{"formula": "tetragonal ZrNb2N", "sg": "P4/nmm", "xc": "DFT-r2SCAN", "DOS within ~0.2 eV of EF [states/eV per atom]": 0.679}
{"formula": "orthorhombic VMnIrNi", "sg": "Pmmm", "xc": "optB88-vdW", "remark": "doubtful", "DOS within ~0.2 eV of EF [states/eV per atom]": 0.955, "⟨vF⟩ [10⁵ m/s]": 2.948, "spin polarization near the Fermi level [%]": -0.22, "max. atomic spin moment ms [Bohr magnetons]": 2.383}
{"formula": "tetragonal HfTiWPd", "sg": "P4mm", "xc": "DFT-PBEsol", "DOS within ~0.2 eV of EF [states/eV per atom]": 0.675, "⟨vF⟩ [10⁵ m/s]": 4.013, "GH [GPa]": 65.70, "Young's modulus (Voigt–Reuss–Hill average) [GPa]": 175.8, "C11 [GPa]": 265.3, "C12 [GPa]": 151.1}
{"formula": "tetragonal vanadium digermanide", "sg": "I4/mmm", "xc": "DFT (LDA)", "DOS within ~0.2 eV of EF [states/eV per atom]": 0.417, "⟨vF⟩ [10⁵ m/s]": 4.894}
{"formula": "TaTi3C2Si2", "sg": "Pmm2", "case": "at 3 GPa", "xc": "DFT-PBEsol", "remark": "doubtful: the average over energy may be far from the value at the Fermi level itself, and can even change the other way", "DOS within ~0.2 eV of EF [states/eV per atom]": 0.547}
{"formula": "hexagonal TiZrIn", "sg": "P6_3/mmc", "xc": "DFT-HSE06", "DOS within ~0.2 eV of EF [states/eV per atom]": 0.853, "GH [GPa]": 58.93, "Young's modulus (Voigt–Reuss–Hill average) [GPa]": 150.1, "C11 [GPa]": 194.3, "C12 [GPa]": 101.4, "C13 [GPa]": 54.32}
{"formula": "tetragonal Ba2Zn7Ga", "sg": "P-4m2", "xc": "optPBE-vdW", "DOS within ~0.2 eV of EF [states/eV per atom]": 0.689}
{"formula": "tetragonal PtPd2Mg", "sg": "P4/mmm", "xc": "rSCAN", "DOS within ~0.2 eV of EF [states/eV per atom]": 0.876, "⟨vF⟩ [10⁵ m/s]": 3.607}
{"formula": "tetragonal TiNb5In2", "sg": "I4/mmm", "xc": "LDA (VWN)", "DOS within ~0.2 eV of EF [states/eV per atom]": 0.702}
{"formula": "hexagonal Li2AuCuTe2", "sg": "P-6m2", "xc": "DFT-HSE06", "DOS within ~0.2 eV of EF [states/eV per atom]": 0.011}
{"formula": "CaCu3", "sg": "R-3m", "xc": "DFT-HSE06", "DOS within ~0.2 eV of EF [states/eV per atom]": 0.329, "⟨vF⟩ [10⁵ m/s]": 9.211}
{"formula": "monoclinic InGa4P2N2Sb", "sg": "Cm", "case": "at 2.5 GPa", "xc": "DFT-PBEsol", "DOS within ~0.2 eV of EF [states/eV per atom]": 0.081}
{"formula": "tetragonal MnInAl2", "sg": "I4/mmm", "xc": "HISS", "DOS within ~0.2 eV of EF [states/eV per atom]": 0.359, "spin polarization near the Fermi level [%]": -17.29, "max. atomic spin moment ms [Bohr magnetons]": 4.416}
{"formula": "tetragonal Ca2La2Ru", "sg": "P4/mmm", "xc": "optB88-vdW", "DOS within ~0.2 eV of EF [states/eV per atom]": 0.949}
{"formula": "tetragonal Cd4SSe2Te", "sg": "P4/mmm", "case": "at 3 GPa", "xc": "DFT-r2SCAN", "DOS within ~0.2 eV of EF [states/eV per atom]": 0.091}
{"formula": "B8 aluminum arsenide", "xc": "M06-SX", "DOS within ~0.2 eV of EF [states/eV per atom]": 0.118}
{"formula": "Fe2P-type CoNiP", "xc": "SCAN+rVV10", "DOS within ~0.2 eV of EF [states/eV per atom]": 0.526}
{"formula": "orthorhombic Ti2TaAl3", "sg": "Cmmm", "case": "-1.2% uniaxial strain along [100]", "xc": "DFT (LDA)", "DOS within ~0.2 eV of EF [states/eV per atom]": 0.690}
{"formula": "hexagonal AlAgZn", "sg": "P-6m2", "case": "on the lattice of MgAgZn", "xc": "vdW-DF3-opt2", "DOS within ~0.2 eV of EF [states/eV per atom]": 0.344, "⟨vF⟩ [10⁵ m/s]": 9.373}
{"formula": "Nb4SnC2P", "sg": "P-6m2", "case": "(11-20) surface, 8.1 Å film", "xc": "DFT-PBEsol", "DOS within ~0.2 eV of EF [states/eV per atom]": 0.718}
{"formula": "cubic Zn2Gd", "sg": "Fd-3m", "xc": "DFT (LDA)", "DOS within ~0.2 eV of EF [states/eV per atom]": 0.667, "max. atomic spin moment ms [Bohr magnetons]": 6.898}
{"formula": "cubic PdZn3N", "sg": "Pm-3m", "case": "on the lattice of PdCu3N", "xc": "HSE12s+SOC", "DOS within ~0.2 eV of EF [states/eV per atom]": 0.275}
{"formula": "Ca2Co2CuO5", "sg": "Amm2", "case": "+2% biaxial strain in the (001) plane, other dimensions held", "xc": "DFT-r2SCAN", "remark": "doubtful", "DOS within ~0.2 eV of EF [states/eV per atom]": 0.286, "spin polarization near the Fermi level [%]": -55.06}
{"formula": "Cu3Au-type TaIr3", "case": "(311) facet, 4.7 Å film", "xc": "MS-PBEl", "DOS within ~0.2 eV of EF [states/eV per atom]": 0.879}
{"formula": "rhombohedral ZnIrH6", "sg": "R-3", "xc": "vdW-DF-C09", "DOS within ~0.2 eV of EF [states/eV per atom]": 0.181}
{"formula": "CoPdNi4", "sg": "Cmmm", "case": "+1.5% biaxial strain in the (001) plane", "xc": "DFT-r2SCAN", "DOS within ~0.2 eV of EF [states/eV per atom]": 1.051, "spin polarization near the Fermi level [%]": -71.24, "max. atomic spin moment ms [Bohr magnetons]": 2.113, "E_strained − E_unstrained [meV per atom]": 0.865, "mean in-plane stress (negative in compression) [GPa]": 1.580}
{"formula": "orthorhombic Ru5Pt2", "sg": "Immm", "case": "(010) facet, 3.8 Å film", "xc": "DFT-HSE06", "DOS within ~0.2 eV of EF [states/eV per atom]": 0.942}
{"formula": "orthorhombic La2Cd4Zn2GaSn", "sg": "C222", "xc": "DFT-r2SCAN", "DOS within ~0.2 eV of EF [states/eV per atom]": 0.347}
{"formula": "γ''-NbNi3", "case": "+2% uniaxial strain along [001], other dimensions held", "xc": "DFT-HSE06", "DOS within ~0.2 eV of EF [states/eV per atom]": 0.275, "⟨vF⟩ [10⁵ m/s]": 5.950, "E_strained − E_unstrained [meV per atom]": 4.873, "σ (uniaxial, tension positive) [GPa]": 6.468}
{"formula": "ZrAg2", "sg": "I4/mmm", "case": "(100) surface, 3.5 Å film", "xc": "TM", "DOS within ~0.2 eV of EF [states/eV per atom]": 0.717}
{"formula": "cubic VMo", "sg": "Pm-3m", "xc": "PBEsol+SOC", "DOS within ~0.2 eV of EF [states/eV per atom]": 0.653, "⟨vF⟩ [10⁵ m/s]": 6.876}
{"formula": "BaCaZnAg", "sg": "Amm2", "xc": "r²SCAN+SOC", "DOS within ~0.2 eV of EF [states/eV per atom]": 0.686, "⟨vF⟩ [10⁵ m/s]": 4.153}